DFT results

Task: estimate the r²SCAN result for ClF2PbRb [Cmcm].
Answer: energy above the convex hull 11 meV per atom, atomisation energy per atom 3.74 eV atom⁻¹, calculated density 5.26 g/cm3 and formation energy per atom including spin-orbit coupling -2.345 eV atom⁻¹